Simulation summary

PBEsol predicts that wolframite-type scandium niobate in P2/c (+3% biaxial strain parallel to (001), zero out-of-plane strain) has a lowest ω_opt(Γ) (< 0 if imaginary) of 114.2 cm-1, a mean electronic dielectric constant ε_∞ of 5.440 and a directionally averaged long-wavelength refractive index of 2.332.
rVV10 gives monoclinic Ba2I6Sn in C2/m a lowest ω_opt(Γ) (< 0 if imaginary) of 14.40 cm-1.
PBEsol gives rhombohedral Ag2Cl6NaSc in R3 a lowest ω_opt(Γ) (< 0 if imaginary) of 36.39 cm-1, a mean electronic dielectric constant ε_∞ of 3.892, a directionally averaged long-wavelength refractive index of 1.973 and a double refraction (n_e − n_o) of -0.033.
r2SCAN predicts that tetragonal CaInLa2S in P4/mmm has a lowest ω_opt(Γ) (< 0 if imaginary) of 47.09 cm-1.